First-principles data

## Ba8RhP3Cl4 (space group R-3m)
r²SCAN+rVV10 results
hole effective mass in the ab plane: 3.0 m_0
m$_{h}$* (∥ c): 5.7 m_0

## Ge$_{4}$Pb$_{5}$Si$_{7}$ (space group #6), [010], [001] shear strain component = +5.4%
PET-MAD-S 1.6 (machine-learned potential) results
strain energy E$_{s}$: 2.862 meV/atom
shearing stress (τ): 0.640 GPa

## AsPt$_{5}$Zn (space group #123), neutral interstitial B atom, 28-atom host supercell, chemical potentials taken from the elemental phases
DFT-HSE06 results
remark: doubtful: it includes the strain energy of another functional's geometry
formation enthalpy: 0.11 eV

## HfN$_{6}$Zr$_{5}$ (space group #123)
DFT-PBEsol results
formation enthalpy: -1.93 eV atom⁻¹

## 2H-molybdenum(IV) selenide
DFT-PBEsol results
formation enthalpy: -0.72 eV atom⁻¹
observed: formation enthalpy = -234.4 kJ/mol (298 K, fluorine combustion calorimetry)

## Ni$_{7}$P$_{2}$Sn (space group #139)
DFT-r2SCAN results
density of states at the Fermi energy: 0.58 per eV per atom

## CrGa$_{2}$Ni$_{2}$ (space group #65)
DFT-r2SCAN results
remark: the magnetic order is undecided
net spin moment: 0.06 Bohr magnetons per atom

## GaNiTb (space group #62)
DFT-r2SCAN results
reflectance at 450 nm: 46 %
reflectance at 550 nm: 54 %
reflectance at 633 nm: 56 %
reflectance at 650 nm: 56 %